Simulation summary

According to PBEsol, Ta$_{2}$Cr$_{2}$C$_{3}$ (space group C2/m, no. 12) (wavelength: 633, thickness: 10) has a lowest principal plasma energy of 2.28 eV, a ratio of the two largest principal plasma energies (smaller/larger) of 0.86, a reflectivity R(λ = 633 nm) of 55 %, a −Re(ε)/Im(ε) at a wavelength of 633 nm of 0.00, a CIELAB lightness of 76 and an a* (CIE 1976 L*a*b*) of 4.
At the r2SCAN level, Sr3LaTiNb3O12 (space group R-3m) shows a lowest principal plasma energy of 4.09 eV, a ratio of the two largest principal plasma energies (smaller/larger) of 0.99, a solar absorptivity of a planar surface of 46 %, a T$_{vis}$ (daylight, 10 nm thick film) of 90 %, a −Re(ε)/Im(ε) at a wavelength of 633 nm of 1.32 and a reflectivity R(λ = 633 nm) of 54 %.
According to r2SCAN, CaNdB$_{12}$ (space group Fm-3m, no. 225) has a lowest principal plasma energy of 4.17 eV, a ratio of the two largest principal plasma energies (smaller/larger) of 1, a solar absorptivity of a planar surface of 59 %, a T$_{vis}$ (daylight, 10 nm thick film) of 79 %, a −Re(ε)/Im(ε) at a wavelength of 633 nm of 0.00 and a reflectivity R(λ = 633 nm) of 13 %.
According to r2SCAN, Mn$_{5}$Fe$_{3}$Si$_{16}$ (space group P4/mmm, no. 123) (wavelength: 633, thickness: 10) has a lowest principal plasma energy of 2.37 eV, a ratio of the two largest principal plasma energies (smaller/larger) of 0.81, a reflectivity R(λ = 633 nm) of 42 %, a −Re(ε)/Im(ε) at a wavelength of 633 nm of 0.00, a CIELAB lightness of 71 and an a* (CIE 1976 L*a*b*) of -1.
At the r2SCAN level, NaZrSe$_{2}$ (space group R-3m, no. 166) shows a lowest principal plasma energy of 1.19 eV, a ratio of the two largest principal plasma energies (smaller/larger) of 1, a solar absorptivity of a planar surface of 64 %, a T$_{vis}$ (daylight, 200 nm thick film) of 8 %, a −Re(ε)/Im(ε) at a wavelength of 555 nm of 0.00 and a reflectivity R(λ = 555 nm) of 27 %.
At the r2SCAN level, FeCo$_{5}$Ga$_{4}$ (space group R-3m, no. 166) (wavelength: 633, thickness: 10) shows a lowest principal plasma energy of 0.45 eV, a ratio of the two largest principal plasma energies (smaller/larger) of 1, a reflectivity R(λ = 633 nm) of 53 %, a −Re(ε)/Im(ε) at a wavelength of 633 nm of 0.00, a CIELAB lightness of 80 and an a* (CIE 1976 L*a*b*) of -5.